{"compound": "rhombohedral Ag3Sc2Sb3", "space_group": "No. 166", "method": "r2SCAN+rVV10", "cell volume V (hexagonal axes) [Å³]": 536.4, "number of formula units Z": 3, "volume per atom [Å³]": 22.35}
{"compound": "orthorhombic TiK2TeO6", "space_group": "No. 38", "method": "DFT (r2SCAN)", "unit cell volume (20 atoms) [Å³]": 246.8}